Calculated properties

## BPSe2S2 [P1], Be on B's site
r²SCAN+rVV10, against HSE06's band edges results
depth of the impurity acceptor level above the top of the valence band: 0.50 eV
deepest defect energy level (above the VBM or below the CBM, whichever is closer): 0.50 eV